Within r²SCAN+rVV10, a NbO(100)/TeO2(101) junction is found to have a smallest cross-interface atomic separation of 1.91 Å and an interface dipole of -1.70 eV.
Fm-3m Al(100) on P213 FeSi(100) was studied in r²SCAN+rVV10, where its smallest cross-interface atomic separation equals 2.29 Å and its interface dipole equals -0.357 eV.
Fm-3m Cu(100) on Fd-3m Ca2Nb2O7(110) was studied in r²SCAN+rVV10, where its smallest cross-interface atomic separation equals 1.97 Å and its interface dipole equals 0.690 eV.
Within r²SCAN+rVV10, a ZnPdF6(0001)/IrF3(0001) junction, fit 2 is found to have a smallest cross-interface atomic separation of 1.97 Å.
Within r²SCAN+rVV10, a MoGe2(101)/cubic CdS(110) junction is found to have a smallest cross-interface atomic separation of 2.33 Å and an interface dipole of -0.315 eV.
Within r²SCAN+rVV10, Cmce CoGe2(110) on I-42d CuGaSe2(101) is found to have a smallest cross-interface atomic separation of 2.21 Å.
Pnma SnS(100) on Fd-3m Si(111) was studied in r²SCAN+rVV10, where its smallest cross-interface atomic separation equals 2.21 Å.
Within r²SCAN+rVV10, an Al(100)/SrCaSn(101) junction, fit 3 is found to have a smallest cross-interface atomic separation of 2.78 Å and an interface dipole of 1.73 eV.
Within r²SCAN+rVV10, a CoGe2(201)/rhombohedral MoS2(0001) junction is found to have a smallest cross-interface atomic separation of 2.20 Å and an interface dipole of 0.00 eV.
a Fe3Al(111)/rhombohedral MoS2(0001) junction was studied in r²SCAN+rVV10, where its smallest cross-interface atomic separation equals 2.21 Å and its interface dipole equals -1.02 eV.
a Sc5Si3(10-10)/tetragonal BaTiO3(110) junction was studied in r²SCAN+rVV10, where its smallest cross-interface atomic separation equals 1.99 Å and its interface dipole equals -0.568 eV.
Within r²SCAN+rVV10, a Cr2AlC(0001)/CaAgP(10-10) junction is found to have a smallest cross-interface atomic separation of 2.29 Å and an interface dipole of 1.27 eV.
a ScS(100)/AlGaAs2(001) [zincblende (100)] junction was studied in r²SCAN+rVV10, where its smallest cross-interface atomic separation equals 2.73 Å and its interface dipole equals -1.39 eV.
a Cr(100)/Sr4P2O(001) junction was studied in r²SCAN+rVV10, where its smallest cross-interface atomic separation equals 2.52 Å and its interface dipole equals 1.99 eV.
Within r²SCAN+rVV10, a CrO2(100)/TaP(001) junction is found to have a smallest cross-interface atomic separation of 1.94 Å and a work function difference (CrO2 minus TaP) of 1.87 eV.
Fm-3m Pt(100) on P-4m2 AlInAs2(001) [zincblende (100)] was studied in r²SCAN+rVV10, where its smallest cross-interface atomic separation equals 2.43 Å and its interface dipole equals 1.80 eV.